DFT results

| Crystal | Symmetry | Case | Functional | Magnetic-ion share of the DMFT DOS at the gap edge where that share is smaller (0 if gapless or if a wide band sets the gap) [%] |
|---|---|---|---|---|
| W3CrPt8 | Fmmm, orthorhombic | double counting: fixed, bands: r2scan, kelvin: 600 | r2SCAN+DMFT at 600 K with a fixed double counting | 0.00 |
| Ti4CN | P21/c, monoclinic | - | r2SCAN+DMFT at 600 K with a fixed double counting | 0.00 |
| ScTi4Co3Pd12 | R3m, rhombohedral | u: 6.5, double counting: fixed, bands: pbesol, kelvin: 600 | PBEsol+DMFT at 600 K with U = 6.5 eV and a fixed double counting | 0.00 |
| LiMgTi3VN6 | C2, monoclinic | double counting: following, bands: pbesol, kelvin: 600 | PBEsol+DMFT at 600 K | 0.00 |
| MnNb4Te4 | Ibam, orthorhombic | double counting: fixed, bands: pbesol, kelvin: 600 | PBEsol+DMFT at 600 K with a fixed double counting | 0.00 |
| Na2NiN | P-3m1, trigonal | double counting: fixed, bands: r2scan, kelvin: 600 | r2SCAN+DMFT at 600 K with a fixed double counting | 0.00 |
| MnSi2B2O8 | P21/c | double counting: following, bands: pbesol, kelvin: 600 | PBEsol+DMFT at 600 K | 66 |
| KCo2N2 | I4/mcm, tetragonal | double counting: fixed, bands: pbesol, kelvin: 600 | PBEsol+DMFT at 600 K with a fixed double counting | 0.00 |